First-principles data

Within r2SCAN, Ba1 In2 O10 Si3 [#11] (at 600 K) is found to have a frequency below which heat is carried (50%) of 53 cm-1 and a frequency below which heat is carried (90%) of 233 cm-1.

Within r2SCAN, Al6 Re1 [#63] is found to have an absorption of a small sphere in water (400 to 700 nm) of 7.5 μm²/μm³ and an absorption of a small sphere in water (700 to 1350 nm) of 3.4 μm²/μm³.

Bi1 Nb3 O24 P6 [#146] was studied in r2SCAN (remark: signs depend on the cell's orientation), where its ions' part of the Pockels coefficient (r33) equals 0.98 pm/V, its ions' part of the Pockels coefficient (r11) equals -0.31 pm/V, its ions' part of the Pockels coefficient (r13) equals -0.20 pm/V, its ions' part of the Pockels coefficient (r22) equals -0.02 pm/V, its ions' part of the Pockels coefficient (r41) equals -0.30 pm/V and its ions' part of the Pockels coefficient (r51) equals 0.45 pm/V.

MgZnGe2As4 [I-4] was studied in MACE-MPA-0 (machine-learned potential), where its lowest optical phonon at the zone centre (negative if imaginary) equals 61.72 cm⁻¹.

Within r²SCAN+D3(BJ), Al1 W1 [#51] is found to have a density of states within about 0.2 eV of the Fermi level of 0.438 states/eV per atom and a mean Fermi velocity of 6.095 10⁵ m/s.

Within LDA, hexagonal close-packed yttrium is found to have a density of states within about 0.4 eV of the Fermi level of 1.625 states/eV per atom.

Within r2SCAN, a (1 0 0)-oriented F11 Y1 Zr2 surface [#72] (terminated by F (out of ZrF), with 2 F, Zr (out of ZrF) and 2 F beneath) is found to have a surface energy of 0.61 J/m².

Au1 Ir3 [#139] was studied in r2SCAN, where its volume equals 15.0 Å³ per atom.

Within r2SCAN, AlTiTaO6 [P-31c] is found to have a cohesive energy with spin-orbit coupling of 6.84 eV/atom.

Within r2SCAN, HfZrAg3 [P4/nmm] is found to have a resistivity times mean free path along worst axis of 71.5 ×10⁻¹⁶ Ω m².

bismuth telluride [#12] was studied in r²SCAN+SOC (remark: The undoped crystal's own electrons and holes change the coefficient by 10 μV/K or more up to 10¹⁹ per cm³ at 300 K, up to 10²⁰ at 600 K and up to 10²⁰ at 900 K, and the second set's often at heavier doping and lower temperature too. Those values, of which some even have their sign reversed, hang on the gap, and on giving electrons and holes the same relaxation time. r2SCAN usually makes a gap too narrow. HSE06 gives these bands a gap of 0.13 eV), where its undoped Seebeck coefficient (third, 300 K) equals 72 μV/K, its undoped Seebeck coefficient (third, 600 K) equals 44 μV/K and its undoped Seebeck coefficient (third, 900 K) equals 18 μV/K.

Within r2SCAN, AgH3N3C3O3Cl [R3m] is found to have a density of 2.417 g/cm³, a mean distance to the nearest neighbour of 1.290 Å, a lattice constant a of 7.934 Å and a mean distance from the Ag site to its 3 nearest neighbours of 2.353 Å.

Ag9 Cr2 Ti1 [#123] was studied in PBEsol+DMFT, where its largest lasting moment of a d shell in the paramagnet equals 4.652 μB and its largest instantaneous moment of a d shell equals 4.692 μB.

CsUAuSe3 [Cmcm] was studied in PBEsol, where its density of states within about 0.4 eV of the Fermi level equals 1.018 states/eV per atom and its spin polarisation near the Fermi level equals 99.11 %.

Within r2SCAN, Au1 Ca4 Sn3 [#123] is found to have a formation energy of -0.73 eV per atom.

Within HSE06, vanadium dioxyfluoride [#9] is found to have an electronic permittivity of 4.34, a refractive index of 2.08, a birefringence of 0.418, a reflectance below the gap of 0.124 and an electronic polarisability of 6.14 Å³ per formula unit.

Within r2SCAN, MgZnAl14 [Amm2] is found to have a colour CIELAB (L*) of 97, a colour CIELAB (a*) of 0.00, a colour CIELAB (b*) of 0.00 and a colour CIELAB (C*) of 0.00.

DyBCO [#47] was studied in r2SCAN, where its plasma frequency equals 2.26 eV, its rms Fermi velocity equals 3.74 ×10⁵ m/s, its resistivity times mean free path equals 37.3 ×10⁻¹⁶ Ω m², its lowest plasma frequency equals 0.48 eV, its highest plasma frequency equals 3.39 eV and its resistivity times mean free path along best axis equals 17.5 ×10⁻¹⁶ Ω m².

Within r2SCAN, Mn3 Rh1 [#71] is found to have a mean Bader charge (Mn) of 0.40 e and a mean Bader charge (Rh) of -1.21 e.

Within r2SCAN, Nb12Pt3In [Pmmm] is found to have a states at the Fermi level per eV per atom of its element (Nb 4d) of 1.28, a states at the Fermi level per eV per atom of its element (Pt 5d) of 0.57, a states at the Fermi level per eV per atom of its element (In 5s) of 0.025 and a states at the Fermi level per eV per atom of its element (In 5p) of 0.19.

Within r2SCAN, Ge1 Hf2 [#140] is found to have a states at the Fermi level of 0.37 per eV per atom.

Within r²SCAN with HSE06 band edges, F_O in Ba5 O6 Sr1 [#12] (site 8j at 0.24 0.34 0.74) (remark: further charges may be stable) is found to have a transition level above valence band (+1/0) of 3.48 eV and a transition level below conduction band (+1/0) of 0.00 eV.

Electrons in Cs2RbYF6 [Fm-3m] was studied in HSE06+SOC, where its Seebeck coefficient at 300 K (doping 1e+18 per cm³) equals -399 μV/K, its Seebeck coefficient at 300 K (doping 1e+19 per cm³) equals -208 μV/K and its Seebeck coefficient at 300 K (doping 1e+20 per cm³) equals -66 μV/K.

Within r2SCAN, MgSnF6 [P312] is found to have a nearest neighbours (Sn–F) of 1.97 Å and a nearest neighbours (Mg–F) of 1.99 Å.